{"compound": "La2Cu3In", "space_group": "No. 69", "method": "r²SCAN", "energy above the convex hull [meV per atom]": 87, "crystal binding energy relative to isolated atoms [eV per atom]": 3.90, "N(E_F) [per eV per atom]": 0.91, "band value of the electronic specific heat coefficient [mJ/(mol K²)]": 12.84, "ρ_calc [g/cc]": 6.95}